Calculated properties

1. alpha-BeCl2 (Ibam): r2SCAN E_f -1.6 eV atom⁻¹ [expt.: formation enthalpy -1.696 eV/atom (orthorhombic, 298 K)]
2. Ag₂HgGeSe₃S (Cm), Se vacancy, site 2a at 0.68 0 0.22, in the growth that favours it most: r²SCAN+rVV10 with HSE06 band edges (remark: further charges may be stable) formation energy E_f of the defect with charge +2 for a Fermi level at the top of the valence band 0.67 eV, formation energy E_f of the defect with charge +1 for a Fermi level at the top of the valence band 1.24 eV, formation energy E_f of the defect with charge 0 for a Fermi level at the top of the valence band 1.27 eV
3. Li14Cr2N8H (P-3): HSE06 size of the largest magnetic moment inside any chromium atomic sphere 0.77 μB
4. dysprosium oxyfluoride (R3̄m), at 600 K: r2SCAN frequency at which the normalised accumulated lattice thermal conductivity reaches 50% 71 cm⁻¹, frequency at which the normalised accumulated lattice thermal conductivity reaches 90% 208 cm⁻¹
5. Na₃PuTi₂Te₆ (C2/m): r²SCAN+rVV10 μ0M 0.24 T, Fermi-level spin polarization 100 %
6. ZrFe5B2 (Immm), spins ferromagnetic: LDA magnetic moment per atom 1.0 Bohr magnetons per atom
7. (001) ScCoC₂ surface (P4/nmm), no spin: r2SCAN surface formation energy 1.7 J m⁻²
8. Ba₁₂MgAg₅ (Immm): r2SCAN convex hull distance ΔE_hull 10 meV/atom, cohesive energy per atom 2.40 eV atom⁻¹, volumetric mass density 4.50 g/cm3
9. OsSiTe (P2₁/c): r²SCAN+rVV10 magnetic moment per atom 0.0 Bohr magnetons per atom
10. CaPdIn (Pnma), (001) surface, ending in Ca over Pd: r2SCAN mean tensile surface stress (τ11 + τ22)/2 0.6 N/m
11. YbPtIn₄ (Cmcm): r2SCAN electronic DOS at the Fermi energy 0.46 per eV per atom
12. Ba₂MgGa₇ (P4̄m2): r2SCAN absorption cross section per unit volume of a small sphere in water from 400 to 700 nm 12 μm²/μm³, absorption cross section per unit volume of a small sphere in water from 700 to 1350 nm 5.2 μm²/μm³
13. Cr₂TeSe₂ (Immm): HSE06 theoretical band-gap energy 0.0 eV
14. CsHgAl₂I₈ (P3̄): r²SCAN+rVV10 convex hull distance ΔE_hull 64 meV/atom, cohesive energy per atom 2.55 eV atom⁻¹, volumetric mass density 4.62 g/cm3, ΔEf with SOC -0.812 eV atom⁻¹
15. Fe3PtN (Pm-3m), neutral Pt vacancy, Pt-rich: r2SCAN unrelaxed formation energy E_f 2.44 eV
16. V3CrFe2 (P4/mmm): r2SCAN G 93 GPa, Young's modulus E 220 GPa